At the r2SCAN meta-GGA level, LiLa2O2(PO4) (P2/c) shows a cell volume (20 atoms) of 269.4 Å³.

According to r2SCAN meta-GGA, Cs2ZrSeCl4 (Cmcm, No. 63) has a cell volume of 1193 Å³ and a number of atoms in the cell of 32.

According to r2SCAN0, SrSnF6 (R-3) has a cell volume (hexagonal axes, 24 atoms) of 483.1 Å³.

At the r2SCAN meta-GGA level, Th2NiCu (Fm-3m, No. 225) shows a cell volume (16 atoms) of 349.8 Å³.

At the HISS level, Pd6GeSi2 (P-62m, No. 189) shows a cell volume of 127.9 Å³ and a number of atoms in the cell of 9.

At the Stillinger-Weber (force field) level, CdZn3SeTe2S (Pm, No. 6) shows a cell volume of 208.1 Å³ and a number of formula units Z of 1.

According to r2SCAN+rVV10, Cs2CrOF3 (P21/m, No. 11) has a cell volume of 259.3 Å³, a number of formula units Z of 2 and a volume per atom of 18.52 Å³.

At the GGA-PBE level, Mg4Ge2SnSiN8 (P1, No. 1) shows a cell volume (16 atoms) of 196.2 Å³.

According to r2SCAN meta-GGA, HfIr (P4/mmm, No. 123) has a cell volume (Z = 1) of 34.53 Å³.

At the DFT-LDA level, Cd2GeSiAs4 (I-42m, No. 121) shows a cell volume of 383.5 Å³, a number of formula units Z of 2 and a volume per atom of 23.97 Å³.

At the GGA-PBE level, Cs5AgS3 (P-62m) shows a cell volume (9 atoms) of 386.4 Å³.

At the PET-OMAD-S (machine-learned potential) level, PtAu4Cu3 (Pmmm, No. 47) shows a cell volume (Z = 1) of 117.6 Å³.

At the DFT-LDA level, LiBa4B3N6 (Im-3m, No. 229) shows a cell volume of 460.1 Å³ and a number of formula units Z of 2.

At the r2SCAN meta-GGA level, YPaO4 (R-3m) shows a cell volume (hexagonal axes) of 234.0 Å³ and a number of formula units Z of 3.

According to SevenNet-0 (machine-learned potential), VNbO4 (I41md, No. 109) has a cell volume (24 atoms) of 280.2 Å³.

According to r2SCAN meta-GGA, CaPdP2O7 (Imma, No. 74) has a cell volume (Z = 4) of 552.6 Å³.

At the r2SCAN meta-GGA level, LiNbOsSi (F-43m, No. 216) shows a cell volume of 221.0 Å³, a number of atoms in the cell of 16 and a volume per atom of 13.81 Å³.

At the GGA-PBEsol level, Zn2PI (P3m1, No. 156) shows a cell volume of 100.5 Å³ and a number of formula units Z of 1.

According to MACE-MPA-0 (machine-learned potential), FeCo4Si (C2/m, No. 12) has a cell volume (Z = 2) of 131.8 Å³.

At the GGA-PBEsol level, Mn2Fe5Pd3 (P2/m, No. 10) (remark: doubtful) shows a cell volume (Z = 1) of 121.7 Å³.

According to r2SCAN+rVV10, PbBiO2Cl (P4/mmm, No. 123) has a cell volume (Z = 2) of 191.2 Å³ and a volume per atom of 19.12 Å³.

At the MACE-MPA-0 (machine-learned potential) level, HfV2Te4 (Cm) shows a cell volume (Z = 2) of 354.9 Å³.

At the GGA-PBE level, CsGaS2-mC16 shows a cell volume of 529.9 Å³ and a number of formula units Z of 4.

According to r2SCAN meta-GGA, BaSr2CaPt (P4/mmm, No. 123) has a cell volume of 214.1 Å³ and a number of atoms in the cell of 5.